{"formula": "hexagonal Sc₄GeSiN₂", "sg": "P-6m2, No. 187", "xc": "r²SCAN", "DOS at E_F [per eV per atom]": 0.26}
{"formula": "tetragonal TiNi₆In", "sg": "P4/mmm, No. 123", "xc": "r²SCAN", "DOS at E_F [per eV per atom]": 0.64}